Computed values

When HgAu2Te2 (C2/m) is calculated with r²SCAN+rVV10 shifted to the HSE06 gap, the computed absorption edge offset above E_g is 0.56 eV, the α at 589 nm (direct transitions only) is 26 per μm and the limiting efficiency of a 0.5-micrometre-thick solar cell based on the direct absorption spectrum is 8.1 %.

When Re2SCl8 (#12) is calculated with r²SCAN+rVV10 shifted to the HSE06 gap, the computed absorption edge offset above E_g is 0.27 eV, the absorption threshold for vertical transitions at α = 10 μm⁻¹ is 1.24 eV, the α at 589 nm (direct transitions only) is 0.22 per μm and the limiting efficiency of a 0.5-micrometre-thick solar cell based on the direct absorption spectrum is 16.0 %.